IrSi2 (C2/m) by PBEsol -> volume of the conventional unit cell (Z = 4) 176.2 Å³
SrPbSi (Pnma) by PBEsol -> volume of the conventional unit cell (Z = 4) 331.5 Å³
Si4SeS3 (C2) by LDA (remark: doubtful: it relaxed to a cell whose proportions differ from the given one's by over 8%) -> volume of the conventional unit cell 363.3 Å³, number of formula units Z 2
ordered Ge0.5Si0.5 (Pmma) by r2SCAN -> volume of the conventional unit cell 85.44 Å³, number of atoms in the cell 4
Ba2BiInO6 (Fm-3m) by r2SCAN -> volume of the conventional unit cell 606.4 Å³, number of formula units Z 4, volume per atom 15.16 Å³
HNiS2 (Cmcm) by PET-OMat-S (machine-learned potential) -> volume of the conventional unit cell 229.3 Å³, number of formula units Z 4
C5H5NCl2 (P21/m) by r2SCAN+rVV10 -> volume of the conventional unit cell 301.3 Å³, number of formula units Z 2, volume per atom 11.59 Å³
Nb3Ru5Ni4 (Pmmm) by r2SCAN -> volume of the conventional unit cell (Z = 1) 161.2 Å³
Ra3Yb4O9 (R32) by r2SCAN -> volume of the conventional unit cell (hexagonal axes) 805.0 Å³, number of formula units Z 3
HfGeTe4 (Cmc21) by PET-OMat-S (machine-learned potential) -> volume of the conventional unit cell (24 atoms) 743.6 Å³, volume per atom 30.98 Å³
Lu6In5GaO18 (Cm) by r2SCANh -> volume of the conventional unit cell 789.6 Å³, number of formula units Z 2, volume per atom 13.16 Å³
PtPdSi2 (Pmn21) by MACE-MPA-0 (machine-learned potential) -> volume of the conventional unit cell (Z = 2) 119.6 Å³, volume per atom 14.95 Å³
La3PbTe4 (Pm-3m) by rev-vdW-DF2 -> volume of the conventional unit cell 278.5 Å³, number of atoms in the cell 8
GeSc2Se2Te2 (I-4m2) by PBEsol -> volume of the conventional unit cell 350.7 Å³, number of atoms in the cell 14
CrAs2 (P-6m2) by MS2 -> volume of the conventional unit cell (3 atoms) 49.80 Å³
Ge2STe (R3m) by rVV10 -> volume of the conventional unit cell (hexagonal axes) 305.7 Å³, number of formula units Z 3
Rb2TlGe3F9 (P3m1) by r2SCAN -> volume of the conventional unit cell (15 atoms) 294.0 Å³
Li5BS4 (Pmmn) by r2SCAN -> volume of the conventional unit cell 322.4 Å³, number of formula units Z 2
B4P3As (I-42m) by PET-OMat-S (machine-learned potential) -> volume of the conventional unit cell (Z = 2) 196.3 Å³, volume per atom 12.27 Å³
Na2HgTe (Fm-3m) by r2SCAN+rVV10 -> volume of the conventional unit cell 427.2 Å³, number of atoms in the cell 16
CuAu-ordered InCuS2 (P-4m2) by r2SCAN+D3(BJ) -> volume of the conventional unit cell 83.55 Å³, number of atoms in the cell 4, volume per atom 20.89 Å³
Zr3Nb3Ir2 (Pmm2) by PBEsol -> volume of the conventional unit cell (8 atoms) 142.5 Å³
Ni5GaSe2 (I4/mmm) by rVV10 -> volume of the conventional unit cell (16 atoms) 242.7 Å³, volume per atom 15.17 Å³
perovskite CsCaCl3 by optB86b-vdW -> volume of the conventional unit cell 154.5 Å³, number of atoms in the cell 5